Computed values

According to r2SCAN+U, CaLa2Mn3O9 (space group P-3c1, No. 165) has a mean atomic volume of 12 Å3/atom.
At the HSE12s level, Hf3SSe3Te2 (space group Cm, No. 8) shows a calculated bandgap energy of 0.4 eV.
At the r2SCAN level, MoRuP2 (space group P63/mmc) shows a shortest Ru–P distance of 2.40 angstrom and a shortest Mo–P distance of 2.46 angstrom.
At the PBEsol level, BaCdPt4 (space group F-43m, No. 216) (+1% biaxial strain in the (001) plane) shows a mean atomic volume of 19 Å3/atom.
At the r2SCAN level, Cu6Fe2S12Sn3Zn (space group I-4, No. 82) shows an energy above the convex hull of 17 meV per atom, a cohesive energy (E_coh) of 3.81 eV atom⁻¹, a crystallographic density D_x of 4.54 g/cm^3 and a formation energy with SOC of -0.504 eV atom⁻¹.
According to r2SCAN, Cs2CaCl2I2 (space group I4/mmm) has a calculated min. direct gap of 4.963 eV.
At the PBEsol level, Al3As4Ga (space group R3m, No. 160) (-3% biaxial strain in the (0001) plane) shows a cell length a of 3.894 angstrom, a c-axis length of 39.97 angstrom, a crystallographic density D_x of 4.274 g/cm^3, an average nearest-neighbor distance ⟨d_NN⟩ of 2.414 angstrom, a distance from gallium to the closest atom in its first coordination shell of 2.412 angstrom and a largest Ga–ligand distance in the first coordination shell of 2.442 angstrom.
According to PBEsol + spin-orbit coupling, BaPtSn (space group P2_13, No. 198) has a λ_e-ph of 0.19, a percentage of the electron-phonon coupling constant λ from the three lowest branches of 17 %, a superconducting transition temperature of 0.00 K, a T_c (anisotropic) of 0.00 K, a γ (with electron-phonon mass enhancement) of 1.8 mJ/(K² mol of formula units) and an electronic density of states N(E_F) for both spin directions of 0.21 per eV per atom.
According to r2SCAN, Sr9Te2Se (space group C2/m) has an average first-shell bond length around the Sr site of 4.046 angstrom.
At the r2SCAN level, D019 Co3Pt shows an electronic density of states N(E_F) with SO coupling of 0.51 per eV per atom and a cohesive energy including spin-orbit coupling of 4.87 eV atom⁻¹.
At the r2SCAN + spin-orbit coupling level, AlCs3O3 (space group P2_1/c, No. 14) shows a valence-band spin splitting Δ_v of 0.00 meV, a valence-band spin-splitting constant of 0.00 eV Å, a magnitude of the conduction-band spin splitting of 0.00 meV and a SOC-induced spin-splitting parameter α (conduction band) of 0.00 eV Å.
According to r2SCAN, In3Ga4P4As3 (space group R3m) has a mean atomic volume of 24 Å3/atom.
At the r2SCAN level, La3MgPt8 (space group R3m, No. 160) shows an ε_2^inter(3 eV) of 15 and an ε_2^inter(5 eV) of 8.9.
According to r2SCAN+rVV10 with HSE06 band edges, a missing tellurium atom (v_Te) in AgCsHfTe3 (space group P2_1/m, No. 11) (site 2e at 0.53 0.25 0.87, in the growth that favours it most) (remark: further charges may be stable) has an energy of formation for net charge +2 with the electron chemical potential at the VBM of 1.22 eV.
According to r2SCAN+rVV10, C22H20CdN6O10 (space group P-1, No. 2) has a shortest O–H distance of 0.98 angstrom, a shortest C–H distance of 1.08 angstrom, a shortest N–H distance of 1.08 angstrom, a shortest C–O distance of 1.22 angstrom, a shortest C–N distance of 1.32 angstrom and a C–C nearest-neighbor distance of 1.35 angstrom.
At the MACE-MPA-0+D3(BJ) (machine-learned potential) level, SnGeHfO6 (space group P312) shows a lowest optical phonon frequency at Γ (imaginary shown as negative) of 88.04 cm-1.
According to r2SCAN+rVV10, S0.84As0.16 glass (remark: a learned potential made the glass) has a harmonic c_V at 500 K of 0.610 J/(g K) and a harmonic c_V at 600 K of 0.619 J/(g K).
At the r2SCAN+rVV10 level, Rb2Hg2PtBr8 (space group C2/m) shows an average Bader volume per Rb atom of 27.6 Å^3, an average Bader volume per Hg atom of 24.0 Å^3, an average Bader volume per Pt atom of 23.2 Å^3 and an average Bader volume per Br atom of 34.9 Å^3.
According to r2SCAN with HSE06 band edges, Fe on Hf's site in Hf3ZrO8 (space group P1) (site 1a at 0.53 0.5 0.94) has a no-phonon line energy for hole trapping by the defect in charge state -2 of 3.56 eV, a Franck-Condon shift d_FC for capture of a hole by a center of charge -2 of 0.83 eV, a mean energy of the phonons coupled to hole capture by a centre of charge -2 of 63 meV, a lower bound on the Huang–Rhys factor S for hole capture in charge state -2 of 13.2, a classical barrier ΔE_b for non-radiative hole capture in the -2 charge state of 2.25 eV and a luminescence band maximum for radiative capture of a hole by the defect with charge -2 of 2.73 eV.
At the r2SCAN level, a CaPd2Zr(0 0 1) slab (space group P4/mmm, No. 123) shows an E_vac − E_F of 2.1 eV.
At the r2SCAN with HSE06 band edges level, nitrogen incorporated on the oxygen sublattice (N_O) in columbite titanium dioxide (remark: further charges may be stable) shows a luminescence band width at 300 K for capture of an electron by the defect with charge 0 of 0.60 eV.
At the evGW0 level, CaMg3S16Zn12 (space group I-43m, No. 217) shows a calculated bandgap energy of 4.2 eV.
At the HSE06 + spin-orbit coupling level, electrons in Ba3Si6O9N4 (space group P3) shows a Seebeck coefficient at 300 K and a carrier concentration of 1e+18 cm⁻³ of -386 μV/K, a Seebeck coefficient at 300 K and a carrier concentration of 1e+19 cm⁻³ of -198 μV/K and a Seebeck coefficient at 300 K and a carrier concentration of 1e+20 cm⁻³ of -62 μV/K.
According to HSE06, magnesium hafnate (MgHfO3) (space group R-3, No. 148) has a calculated bandgap energy of 6.8 eV.